DFT results

According to r²SCAN+rVV10, neutral Va_In in In2Cs3Cl9 (R-3c, #167) (at the In-rich extreme) has a unrelaxed formation energy of 9.00 eV and a change of net moment of 1 μB.
According to r²SCAN + SOC, SrLa2TiN4 (Cmcm) has a valence spin splitting of 0.00 meV, a valence spin splitting coefficient α of 0.00 eV Å, a conduction spin splitting of 0.00 meV and a conduction spin splitting coefficient α of 0.00 eV Å.
According to HSE06 + SOC, holes in SnIn2ZnAs4 (I-42m, #121) has a Seebeck coefficient at 300 K (doping 1e+18 per cm³) of 425 μV/K, a Seebeck coefficient at 300 K (doping 1e+19 per cm³) of 239 μV/K, a Seebeck coefficient at 300 K (doping 1e+20 per cm³) of 96 μV/K and a Seebeck coefficient at 300 K (doping 1e+21 per cm³) of 38 μV/K.
At the HSE06 + SOC level, holes in Sr2Zn2O2SeS (P3m1) shows a Seebeck coefficient at 300 K (doping 1e+18 per cm³) of 455 μV/K, a Seebeck coefficient at 300 K (doping 1e+19 per cm³) of 257 μV/K, a Seebeck coefficient at 300 K (doping 1e+20 per cm³) of 78 μV/K and a Seebeck coefficient at 300 K (doping 1e+21 per cm³) of 38 μV/K.